Computed values

According to MACE-MPA-0 (machine-learned potential), Mo5WTa6 (Immm, No. 71) has a unit-cell volume (Z = 2) of 406.0 Å³.

At the DFT-PBEsol level, tin(IV) oxide (P1, No. 1) shows a cell volume of 322.9 Å³, a number of formula units Z of 4 and a volume per atom of 26.90 Å³.

According to SevenNet-0 (machine-learned potential), Al2In3AsSb4 (R3m, No. 160) has a volume of the unit cell (hexagonal axes, 30 atoms) of 975.9 Å³.

At the DFT-r2SCAN level, La3In4Ge (I4/mcm) shows a cell volume of 917.4 Å³, a number of formula units Z of 4 and a volume per atom of 28.67 Å³.

At the DFT-r2SCAN level, AmRaO3 (R-3c, No. 167) shows a cell volume (hexagonal axes, Z = 6) of 518.4 Å³.

According to DFT-PBEsol, CoIrSc2 (Fm-3m, No. 225) has a unit-cell volume of 248.0 Å³ and a number of atoms in the cell of 16.

At the SevenNet-0 (machine-learned potential) level, SnHgAg2S3Se (Cm, No. 8) shows a conventional cell volume (Z = 2) of 423.1 Å³.

According to DFT (LDA), Zn2IrMg (I-4m2, No. 119) has a unit cell volume of 110.1 Å³ and a number of formula units Z of 2.

According to DFT-r2SCAN, Rh2CeSi (Cmcm, No. 63) has a unit cell volume of 291.8 Å³ and a number of atoms in the cell of 16.

According to PET-OMat-S (machine-learned potential), Al2B4As3PSb2 (Cm, No. 8) has a unit-cell volume (Z = 2) of 438.3 Å³.

At the DFT-r2SCAN level, TcTi4 (I4/m, No. 87) shows a unit cell volume of 163.4 Å³, a number of formula units Z of 2 and a volume per atom of 16.34 Å³.

According to DFT-r2SCAN, Ni4Co3H3 (R-3m, No. 166) has a unit cell volume (hexagonal axes, Z = 3) of 241.8 Å³ and a volume per atom of 8.060 Å³.

According to PET-MAD-S 1.6 (machine-learned potential), LaCu2GaGe (P4/nmm) has a unit cell volume (Z = 2) of 178.7 Å³ and a volume per atom of 17.87 Å³.

At the TPSS level, IrMoWTi (F-43m, No. 216) shows a unit cell volume of 242.8 Å³, a number of atoms in the cell of 16 and a volume per atom of 15.18 Å³.

At the r2SCAN+rVV10 level, CaTlI3 (Cmcm, No. 63) shows a unit-cell volume of 778.6 Å³ and a number of atoms in the cell of 20.

At the DFT-PBE level, Li2SiO3 (Cmc21) shows a cell volume V (24 atoms) of 242.8 Å³ and a volume per atom of 10.12 Å³.

At the MACE-MPA-0 (machine-learned potential) level, ZnIr4Zr (F-43m, No. 216) shows a cell volume V of 394.1 Å³ and a number of formula units Z of 4.

According to DFT-HSE06, Al2Zn2Gd (Fmmm, No. 69) has a volume of the unit cell (Z = 4) of 375.2 Å³.

According to GFN1-xTB (tight binding), Pt7Cu (Fm-3m) has a conventional cell volume (Z = 4) of 537.6 Å³.

According to DFT-PBEsol, WMo2O9 (P-3m1, No. 164) has a unit cell volume (12 atoms) of 163.6 Å³ and a volume per atom of 13.63 Å³.

According to SevenNet-l3i5 (machine-learned potential), rock-salt lanthanum monotelluride has a unit cell volume (8 atoms) of 273.6 Å³.

According to DFT-PBEsol, In2PAs (R3m, No. 160) has a conventional cell volume (hexagonal axes) of 327.1 Å³, a number of formula units Z of 3 and a volume per atom of 27.26 Å³.

According to LAK, CsCl-type LiAg (Pm-3m) has a unit-cell volume (2 atoms) of 33.38 Å³ and a volume per atom of 16.69 Å³.

At the r2SCANh level, LuScAl2O6 (Pmc21) shows a volume of the unit cell of 191.0 Å³ and a number of atoms in the cell of 20.